* BaLa2O4 (space group No. 227), O monovacancy, at the allowed chemical potentials that minimize its formation energy: r2SCAN with HSE06 band edges (remark: further charges may be stable) formation energy in the +2 charge state with the Fermi level at the valence band maximum -5.69 eV, formation energy in the +1 charge state with the Fermi level at the valence band maximum -3.04 eV, formation energy in the 0 charge state with the Fermi level at the valence band maximum 0.99 eV
* Ag3NbS4 (space group P-43m), S vacancy, in the growth that favours it most: r2SCAN+rVV10 with HSE06 band edges (remark: further charges may be stable) formation energy in the +1 charge state with the Fermi level at the valence band maximum 2.36 eV, formation energy in the 0 charge state with the Fermi level at the valence band maximum 2.20 eV, formation energy in the -1 charge state with the Fermi level at the valence band maximum 4.51 eV, formation energy in the -2 charge state with the Fermi level at the valence band maximum 7.51 eV
* InPS4 (space group I-4), Mn on In's site, in the growth that favours it most: r2SCAN with HSE06 band edges formation energy in the -1 charge state with the Fermi level at the valence band maximum 1.84 eV, formation energy in the -2 charge state with the Fermi level at the valence band maximum 5.73 eV
* 10H-zinc sulfide (space group No. 186), Zn monovacancy, growth environment in which the defect forms most readily, lattice site 2b (1/3, 2/3, 0.1): r2SCAN with HSE06 band edges formation energy in the +2 charge state with the Fermi level at the valence band maximum 1.43 eV, formation energy in the +1 charge state with the Fermi level at the valence band maximum 2.43 eV, formation energy in the 0 charge state with the Fermi level at the valence band maximum 2.79 eV, formation energy in the -1 charge state with the Fermi level at the valence band maximum 3.14 eV, formation energy in the -2 charge state with the Fermi level at the valence band maximum 4.47 eV
* Sr2SmSbO6 (space group P21/c), Si on Sb's site, in the growth that favours it most: r2SCAN with HSE06 band edges (remark: further charges may be stable) formation energy in the 0 charge state with the Fermi level at the valence band maximum 3.48 eV, formation energy in the -1 charge state with the Fermi level at the valence band maximum 5.11 eV
* TeSe5 (space group No. 5), Se-site Br, 4c site (0.11, 0.61, 0.34), most favorable growth conditions for this defect: r2SCAN+rVV10 with HSE06 band edges formation energy in the +1 charge state with the Fermi level at the valence band maximum 0.94 eV, formation energy in the 0 charge state with the Fermi level at the valence band maximum 1.66 eV, formation energy in the -1 charge state with the Fermi level at the valence band maximum 2.50 eV
* SnPO3F (space group P21/c), O vacancy, site 4e at 0.24 0.58 0.98, in the growth that favours it most: r2SCAN+rVV10 with HSE06 band edges (remark: further charges may be stable) formation energy in the +2 charge state with the Fermi level at the valence band maximum -1.79 eV, formation energy in the 0 charge state with the Fermi level at the valence band maximum 1.19 eV
* Si2(CN2)N2 (space group No. 41), Cu at an interstitial site, at the allowed chemical potentials that minimize its formation energy: r2SCAN with HSE06 band edges (remark: further charges may be stable) formation energy in the +2 charge state with the Fermi level at the valence band maximum -1.17 eV, formation energy in the +1 charge state with the Fermi level at the valence band maximum -0.67 eV, formation energy in the 0 charge state with the Fermi level at the valence band maximum 3.26 eV, formation energy in the -1 charge state with the Fermi level at the valence band maximum 6.57 eV, formation energy in the -2 charge state with the Fermi level at the valence band maximum 11.62 eV, formation energy in the -3 charge state with the Fermi level at the valence band maximum 16.58 eV
* sulvanite-type copper vanadium selenide, Cu-site Mg, at the allowed chemical potentials that minimize its formation energy: r2SCAN with HSE06 band edges formation energy in the +1 charge state with the Fermi level at the valence band maximum 0.47 eV, formation energy in the 0 charge state with the Fermi level at the valence band maximum 1.25 eV
* Ba2LaTaO6 (space group No. 12), Ta monovacancy, at the allowed chemical potentials that minimize its formation energy: r2SCAN with HSE06 band edges (remark: further charges may be stable) formation energy in the +3 charge state with the Fermi level at the valence band maximum 1.28 eV, formation energy in the +2 charge state with the Fermi level at the valence band maximum 2.09 eV, formation energy in the +1 charge state with the Fermi level at the valence band maximum 4.44 eV, formation energy in the 0 charge state with the Fermi level at the valence band maximum 6.02 eV, formation energy in the -1 charge state with the Fermi level at the valence band maximum 7.78 eV, formation energy in the -3 charge state with the Fermi level at the valence band maximum 11.91 eV
* orthorhombic strontium hafnate (space group No. 62), Sr-site La, at the allowed chemical potentials that minimize its formation energy: r2SCAN with HSE06 band edges (remark: further charges may be stable) formation energy in the +1 charge state with the Fermi level at the valence band maximum -4.70 eV
* ordered WSe0.5S1.5 (space group No. 187), Se monovacancy, at the allowed chemical potentials that minimize its formation energy: r2SCAN+rVV10 with HSE06 band edges formation energy in the 0 charge state with the Fermi level at the valence band maximum 1.61 eV, formation energy in the -1 charge state with the Fermi level at the valence band maximum 3.10 eV
* Cd2BeO3 (space group Cmc21), Pr on Cd's site, in the growth that favours it most: r2SCAN with HSE06 band edges (remark: further charges may be stable) formation energy in the +1 charge state with the Fermi level at the valence band maximum -1.86 eV
* ordered Mg0.5Zn0.5O (space group No. 156), Zn monovacancy, at the allowed chemical potentials that minimize its formation energy: r2SCAN with HSE06 band edges (remark: further charges may be stable) formation energy in the +2 charge state with the Fermi level at the valence band maximum 3.75 eV, formation energy in the +1 charge state with the Fermi level at the valence band maximum 4.36 eV, formation energy in the -1 charge state with the Fermi level at the valence band maximum 5.40 eV, formation energy in the -2 charge state with the Fermi level at the valence band maximum 7.62 eV
* zinc oxalate (ZnC2O4) (space group No. 14), C monovacancy, at the allowed chemical potentials that minimize its formation energy: r2SCAN with HSE06 band edges formation energy in the +1 charge state with the Fermi level at the valence band maximum 2.01 eV, formation energy in the 0 charge state with the Fermi level at the valence band maximum 3.27 eV, formation energy in the -1 charge state with the Fermi level at the valence band maximum 6.09 eV, formation energy in the -2 charge state with the Fermi level at the valence band maximum 9.22 eV
* Zn2Sn2AsP3 (space group C2), interstitial H, in the growth that favours it most: r2SCAN with HSE06 band edges formation energy in the +1 charge state with the Fermi level at the valence band maximum 0.84 eV, formation energy in the -1 charge state with the Fermi level at the valence band maximum 2.98 eV
* Ba2Ge2Te5 (space group No. 33), Te-site N, 4a site at x = 0.06, y = 0.68, z = 0.95, growth conditions giving the lowest defect formation energy: r2SCAN+rVV10 with HSE06 band edges formation energy in the 0 charge state with the Fermi level at the valence band maximum 3.14 eV, formation energy in the -1 charge state with the Fermi level at the valence band maximum 3.23 eV
* Y3GaS6 (space group No. 36), Y-site Zr, 4a site at x = 0, y = 0.1, z = 0, growth conditions giving the lowest defect formation energy: r2SCAN with HSE06 band edges formation energy in the +1 charge state with the Fermi level at the valence band maximum -1.50 eV, formation energy in the 0 charge state with the Fermi level at the valence band maximum 0.94 eV, formation energy in the -1 charge state with the Fermi level at the valence band maximum 3.57 eV
* CaAl2Te4 (space group No. 125), Ca on the Al site, 2d site at (0.75, 0.25, 0.5), at the chemical potential limit giving the lowest defect formation energy: r2SCAN+rVV10 with HSE06 band edges (remark: further charges may be stable) formation energy in the 0 charge state with the Fermi level at the valence band maximum 1.91 eV, formation energy in the -1 charge state with the Fermi level at the valence band maximum 2.18 eV
* AgZn3InS5 (space group No. 1), Ag-site Dy, 1a site at x = 0.5, y = 0.52, z = 0.6, growth conditions giving the lowest defect formation energy: r2SCAN with HSE06 band edges formation energy in the +2 charge state with the Fermi level at the valence band maximum -0.81 eV, formation energy in the 0 charge state with the Fermi level at the valence band maximum 3.12 eV
* AgCdAlTe3 (space group Cm), interstitial H, in the growth that favours it most: r2SCAN+rVV10 with HSE06 band edges formation energy in the +1 charge state with the Fermi level at the valence band maximum 1.21 eV, formation energy in the -1 charge state with the Fermi level at the valence band maximum 2.06 eV
* strontium nitride fluoride (Sr2NF) (space group No. 227), N-site S, at the allowed chemical potentials that minimize its formation energy: r2SCAN with HSE06 band edges (remark: further charges may be stable) formation energy in the 0 charge state with the Fermi level at the valence band maximum 2.00 eV
* CaGa2As2 (space group No. 166), As-site Sn, at the allowed chemical potentials that minimize its formation energy: r2SCAN with HSE06 band edges formation energy in the 0 charge state with the Fermi level at the valence band maximum 0.44 eV, formation energy in the -1 charge state with the Fermi level at the valence band maximum 0.45 eV
* ordered Sr0.25Ca0.75O (space group No. 221), Ca-site Li, at the allowed chemical potentials that minimize its formation energy: r2SCAN with HSE06 band edges (remark: further charges may be stable) formation energy in the +1 charge state with the Fermi level at the valence band maximum 1.89 eV, formation energy in the 0 charge state with the Fermi level at the valence band maximum 1.55 eV, formation energy in the -1 charge state with the Fermi level at the valence band maximum 2.33 eV